Calculated properties

At the PET-OMat-S (machine-learned potential) level, magnesium monoxide shows a unit cell volume of 77.12 Å³ and a number of atoms in the cell of 8. At the PET-OMat-S (machine-learned potential) level, orthorhombic Ge4Nb3TaY2 [#21] shows a unit cell volume of 395.5 Å³, a number of formula units Z of 2 and a volume per atom of 19.78 Å³.